Simulation summary

DFT (r2SCAN) run on (0 1 0) SrMg4Ga2 surface in Cmmm, no. 65, 2 Mg termination above Ga finished: outward relaxation of surface Mg atoms relative to the slab center = -0.10 Å
DFT (r2SCAN) run on Ba3Zn4Al4 in I-43m, no. 217 finished: mean atoms-in-molecules (AIM) charge on Ba = 1.13 e, mean atoms-in-molecules (AIM) charge on Zn = -1.19 e, mean atoms-in-molecules (AIM) charge on Al = 0.34 e
r2SCAN with HSE06's shift run on glassy Ge28Sb16Se27Te29 (remark: a learned potential made the glass; this method failed a lab check: Tauc gap, between like materials) finished: calculated band gap energy by the Tauc method = 0.803 eV
r2SCAN+rVV10 run on Sn3Sb4 in P-43m, no. 215 finished: cell volume per atom = 34 A^3/atom